DFT results

1. hexagonal TiMnC in P-62m, No. 189: r2SCAN worst-axis ρ0λ 53.4 ×10⁻¹⁶ Ω m²
2. hexagonal DyNiAl in P-62m, No. 189: r2SCAN worst-axis ρ0λ 21.1 ×10⁻¹⁶ Ω m²
3. hexagonal Mg2Cu3Zn in P63/mmc, No. 194: r2SCAN worst-axis ρ0λ 15.5 ×10⁻¹⁶ Ω m²
4. tetragonal Na2MgPdH6 in P4/mmm, No. 123: r2SCAN worst-axis ρ0λ 670 ×10⁻¹⁶ Ω m²
5. Mg3Rh3Zn2B in P-62m: r2SCAN worst-axis ρ0λ 21.6 ×10⁻¹⁶ Ω m²
6. VMn5Al4 in P4/mmm: r2SCAN worst-axis ρ0λ 26.3 ×10⁻¹⁶ Ω m², current spin polarization 65 %
7. rhombohedral Sc4IrPd2Zn in R-3m, No. 166: r2SCAN worst-axis ρ0λ 13.0 ×10⁻¹⁶ Ω m²
8. Ni3Pt2 in I4/mmm: r2SCAN worst-axis ρ0λ 8.51 ×10⁻¹⁶ Ω m², current spin polarization 31 %
9. Hf12Al3Sn in P4/mmm: r2SCAN worst-axis ρ0λ 24.4 ×10⁻¹⁶ Ω m²
10. tetragonal La2ZnSn in P4/mmm, No. 123: r2SCAN worst-axis ρ0λ 25.2 ×10⁻¹⁶ Ω m²
11. orthorhombic MgIr4B3 in Pmmm, No. 47: r2SCAN worst-axis ρ0λ 34.4 ×10⁻¹⁶ Ω m²
12. B27 YCu: r2SCAN worst-axis ρ0λ 22.4 ×10⁻¹⁶ Ω m²
13. ZrMn2 in P63/mmc: r2SCAN worst-axis ρ0λ 39.3 ×10⁻¹⁶ Ω m²
14. MgHf5N6 in C2/m: r2SCAN worst-axis ρ0λ 16.6 ×10⁻¹⁶ Ω m²
15. tetragonal CrMnRu4Ga2 in P4/mmm, No. 123: r2SCAN worst-axis ρ0λ 19.9 ×10⁻¹⁶ Ω m²
16. YMgAl4 in Immm: r2SCAN worst-axis ρ0λ 20.2 ×10⁻¹⁶ Ω m²